Calculated properties

Q: What does PET-OMat-S (machine-learned potential) give for Mg5S4Se [No. 8]?
A: The unit cell volume is 476.4 Å³ and the number of atoms in the cell is 20.

Task: estimate the PBE+D3 result for HoIr2 [Fd-3m].
Answer: unit cell volume 420.2 Å³, number of atoms in the cell 24 and volume per atom 17.51 Å³

Q: What does DFT (r2SCAN) give for Nd2Tb4O9 [C2/m]?
A: The unit cell volume is 438.6 Å³ and the number of formula units Z is 2.

Task: estimate the r2SCAN+rVV10 result for potassium metasilicate [No. 14].
Answer: unit cell volume 1178 Å³ and number of atoms in the cell 72

Q: What does DFT (PBEsol) give for rhombohedral germanium(II) selenide?
A: The cell volume V (hexagonal axes) is 134.7 Å³, the number of atoms in the cell is 6 and the volume per atom is 22.45 Å³.

Task: estimate the r2SCAN+D4 result for YCuSe2 [No. 14].
Answer: unit cell volume (Z = 4) 334.1 Å³

Task: estimate the DFT (r2SCAN) result for magnesium scandium sulfide thiospinel.
Answer: volume of the unit cell 1212 Å³, number of atoms in the cell 56 and volume per atom 21.64 Å³

Task: estimate the SevenNet-l3i5 (machine-learned potential) result for nickel monoaluminide [No. 166].
Answer: unit-cell volume (hexagonal axes, Z = 3) 75.14 Å³